Computed values

crystal  space group  method  remark  result
AgNO2  Imm2  r2SCAN  signs depend on the cell's orientation  second harmonic generation (SHG) coefficient d32 20.2 pm/V; second harmonic generation (SHG) coefficient d33 -9.89 pm/V; second harmonic generation (SHG) coefficient d31 0.14 pm/V
TaTiGaO6  #102  r2SCAN  signs depend on the cell's orientation  second harmonic generation (SHG) coefficient d33 3.68 pm/V; second harmonic generation (SHG) coefficient d31 -3.14 pm/V
IrSF  #156  r2SCAN  signs depend on the cell's orientation  second harmonic generation (SHG) coefficient d22 48.0 pm/V; second harmonic generation (SHG) coefficient d33 -30.6 pm/V; second harmonic generation (SHG) coefficient d31 20.6 pm/V
ordered Ga0.75Al0.25P  #215  r2SCAN  signs depend on the cell's orientation  second harmonic generation (SHG) coefficient d14 34.7 pm/V